Calculated properties

Formula	Space group	Theory	Result
trigonal NaMn(SCN)₃·3H₂O	P3̄, #147	r2SCAN+rVV10	mean Bader basin volume (S) 27.1 Å³
rhombohedral Pd₄Pt₂Ag	R3̄m, #166	DFT (r2SCAN)	mean Bader basin volume (Pd) 14.9 Å³; mean Bader basin volume (Pt) 16.2 Å³; mean Bader basin volume (Ag) 15.2 Å³